{"formula": "Sr2SiF8", "sg": "C2/m, no. 12", "xc": "SevenNet-0 (machine-learned potential)", "unit cell volume (22 atoms) [Å³]": 324.9, "volume per atom [Å³]": 14.77}
{"formula": "Pb2SeTe", "sg": "C2/m, no. 12", "xc": "rev-vdW-DF2", "unit cell volume [Å³]": 501.7, "number of atoms in the cell": 16}